DFT results

Within r²SCAN, a dilute Al solute in Cu9In4 (P-43m) (remark: it replaces In) is found to have a solution energy at the solubility limit of 0.09 eV and a solute relaxation volume of -6.0 Å³ per solute atom.

An isolated Ti impurity in η2-CuAl was studied in r²SCAN (remark: it replaces Al), where its solution energy at the solubility limit equals 1.59 eV and its solute relaxation volume equals 2.5 Å³ per solute atom.

Within r²SCAN, an isolated Co impurity in YNi₁₂B₆ (R3̄m, rhombohedral) (remark: it replaces Ni) is found to have a solution energy at the solubility limit of 0.03 eV and a solute relaxation volume of -0.2 Å³ per solute atom.

A dilute B solute on Ge's site in Ta3Ge (I-4) was studied in r²SCAN, where its solution energy at the solubility limit equals 0.83 eV and its solute relaxation volume equals -8.6 Å³ per solute atom.

An isolated Mo impurity in awaruite (FeNi₃) was studied in r²SCAN (remark: it replaces Fe), where its solution energy at the solubility limit equals 0.66 eV, its solute relaxation volume equals 3.5 Å³ per solute atom and its solute magnetic moment equals 0.2 Bohr magnetons.

Within r²SCAN, an isolated Bi impurity in α-Nb₂C (Pnma, orthorhombic) (remark: it replaces Nb) is found to have a solution energy at the solubility limit of 4.00 eV and a solute relaxation volume of 5.6 Å³ per solute atom.

An isolated Ru impurity in kagome FeSn was studied in r²SCAN (remark: it replaces Fe), where its solution energy at the solubility limit equals 0.16 eV, its solute relaxation volume equals 3.7 Å³ per solute atom and its solute magnetic moment equals 0.5 Bohr magnetons.

An isolated Mn impurity in anti-CdI2-type Ag₂F was studied in r²SCAN (remark: it replaces Ag), where its solution energy at the solubility limit equals 2.38 eV, its solute relaxation volume equals 3.1 Å³ per solute atom and its solute magnetic moment equals 4.0 Bohr magnetons.

Within r²SCAN, an isolated Si impurity in Ti₄CN₃ (Pm3̄m, cubic) (remark: it replaces Ti) is found to have a solution energy at the solubility limit of 2.35 eV and a solute relaxation volume of -2.6 Å³ per solute atom.

Within r²SCAN, an isolated Pt impurity in full-Heusler MgPd₂Sb (remark: it replaces Pd) is found to have a solution energy at the solubility limit of 0.51 eV and a solute relaxation volume of 0.7 Å³ per solute atom.

Within r²SCAN, an isolated Cr impurity in zeta-Fe2N-type W₂C (remark: it replaces W) is found to have a solution energy at the solubility limit of 0.02 eV, a solute relaxation volume of -2.2 Å³ per solute atom and a solute magnetic moment of 2.0 Bohr magnetons.

Within r²SCAN, an isolated Sn impurity in δ-WN (remark: it replaces W) is found to have a solution energy at the solubility limit of 2.40 eV and a solute relaxation volume of 9.3 Å³ per solute atom.

An isolated P impurity in ordered TiGe₁.₅Si₀.₅ (C222₁, orthorhombic) was studied in r²SCAN (remark: it replaces Si), where its solution energy at the solubility limit equals 0.59 eV and its solute relaxation volume equals -1.1 Å³ per solute atom.

An isolated Si impurity in CeRhAl (Pnma, orthorhombic) was studied in r²SCAN (remark: it replaces Al), where its solution energy at the solubility limit equals 0.02 eV and its solute relaxation volume equals -4.4 Å³ per solute atom.

Within r²SCAN, an isolated Mn impurity in CrNiP (Pnma, orthorhombic) (remark: it replaces Cr) is found to have a solution energy at the solubility limit of -0.04 eV, a solute relaxation volume of 0.5 Å³ per solute atom and a solute magnetic moment of 3.5 Bohr magnetons.

Within r²SCAN, an isolated Sc impurity in CaNi₄Sn₂ (I4/mcm, tetragonal) (remark: it replaces Ca) is found to have a solution energy at the solubility limit of 0.68 eV and a solute relaxation volume of -5.4 Å³ per solute atom.